Computed values

Task: estimate the r²SCAN result for La2Rh2Al (C2/c).
Answer: mean Bader effective charge QB of La 1.31 e, mean Bader effective charge QB of Rh -1.78 e and mean Bader effective charge QB of Al 0.94 e

Q: What does r2SCAN+rVV10 give for BiSiSe3 (R-3)?
A: The direction-averaged coefficient of linear thermal expansion (CLTE) at 300 K is 12.2 ×10⁻⁶ K⁻¹, the mean linear CTE at 300 K (full QHA) is 13.6 ×10⁻⁶ K⁻¹, the mode-averaged Grüneisen parameter ⟨γ⟩ at T = 300 K is 0.59, the thermal pressure coefficient γV at 300 K is 0.83 MPa/K, the zero-point lattice expansion ΔV/V is 0.29 % of volume and the equilibrium volume at 300 K is 27.72 Å3/atom.